Simulation summary

| compound | space group | system | method | remark | result |
|---|---|---|---|---|---|
| GaSb3O6 | P21/c | (210) surface | r2SCAN+rVV10 | - | surface energy σ 0.42 J/m^2 |
| C10H12N2 | P2_1/c, #14 | - | r2SCAN+rVV10 shifted to the HSE06 gap | - | photon energy at which the direct absorption coefficient reaches 1 μm⁻¹ 5.03 eV; theoretical E_onset − Eg 0.01 eV; photon energy at which the direct absorption coefficient reaches 10 μm⁻¹ 5.38 eV; direct absorption coefficient at 589 nm 0.00 per μm; photovoltaic efficiency limit of a 0.5 μm film from direct optical transitions 0.0 % |
| Pd3AuSn2 | P-3m1, #164 | - | r²SCAN | - | N(EF) 0.38 per eV per atom |
| CsRb2PdF5 | P4/mbm, #127 | p-type conduction | r2SCAN with spin–orbit coupling | The holes are so heavy that they may hop rather than move in bands, which the calculation assumes | S at carrier concentration 1e+18 cm⁻³ and T = 600 K 876 μV K⁻¹; S at carrier concentration 1e+19 cm⁻³ and T = 600 K 678 μV K⁻¹; S at carrier concentration 1e+20 cm⁻³ and T = 600 K 480 μV K⁻¹; S at carrier concentration 1e+21 cm⁻³ and T = 600 K 281 μV K⁻¹ |